First-principles data

According to r2SCAN+rVV10 shifted to the HSE06 gap, triclinic C9H6EuN3O7 (space group P-1) has a calculated excess of the optical onset over the energy gap of 0.00 eV, an E_onset (direct absorption, α = 10/μm) of 1.95 eV and an ideal PCE at 0.5 μm absorber thickness (direct transitions only) of 20.2 %.
At the r2SCAN+rVV10 shifted to the HSE06 gap level, monoclinic TaS4 (space group C2/c) shows a calculated excess of the optical onset over the energy gap of 0.46 eV, an E_onset (direct absorption, α = 10/μm) of 1.96 eV and an ideal PCE at 0.5 μm absorber thickness (direct transitions only) of 21.2 %.
According to r2SCAN+U+rVV10 shifted to the HSE06 gap, monoclinic KCdMnCl6 (space group C2/c) has a calculated excess of the optical onset over the energy gap of 0.07 eV, an E_onset (direct absorption, α = 10/μm) of 3.47 eV, a direct-transition absorption coefficient α(589 nm) of 2.0 per μm and an ideal PCE at 0.5 μm absorber thickness (direct transitions only) of 14.8 %.
At the r2SCAN+rVV10 shifted to the HSE06 gap level, C2H6TeI2 (space group C2/c) shows a calculated excess of the optical onset over the energy gap of 0.12 eV, an E_onset (direct absorption, α = 10/μm) of 2.41 eV, a direct-transition absorption coefficient α(589 nm) of 0.00 per μm and an ideal PCE at 0.5 μm absorber thickness (direct transitions only) of 15.4 %.